Calculated properties

Crystal  Symmetry  Method  Remark  Result
Mn₃Si  #221  HSE06  doubtful  cell volume (Z = 1) 62.97 Å³; volume per atom 15.74 Å³
YSn₃  #221  GGA-PBEsol  -  cell volume 99.68 Å³; number of formula units Z 1